Ca8Si11 in Imm2
functional: r²SCAN
mean Bader basin volume V_Bader of Ca: 14.6 Å³
mean Bader basin volume V_Bader of Si: 28.0 Å³